Simulation summary

Calculations on LaPdBi (F-43m) with LAK yield a unit cell volume of 355.2 Å³ and a number of atoms in the cell of 12.